Computed values

Within r²SCAN, PtMgF₆ [R3̄, No. 148] is found to have a convex hull distance ΔE_hull of 0.0 meV atom⁻¹, an E_coh per atom of 4.01 eV per atom, a density of 5.65 g/cc and a formation energy with SOC of -2.443 eV per atom. Within r²SCAN, Ca₃PbC₄O₁₂ [R32, No. 155] is found to have a convex hull distance ΔE_hull of 12 meV atom⁻¹, an E_coh per atom of 5.87 eV per atom, a density of 3.60 g/cc and a formation energy with SOC of -2.169 eV per atom. CsK2CdH5 [I4/mcm] was studied in r²SCAN, where its convex hull distance ΔE_hull equals 6 meV atom⁻¹, its E_coh per atom equals 1.93 eV per atom and its density equals 2.94 g/cc. Within r2SCAN+U+rVV10, Co₂NiO₆ [Cmce, No. 64] is found to have a convex hull distance ΔE_hull of 188 meV atom⁻¹ and a density of 5.06 g/cc.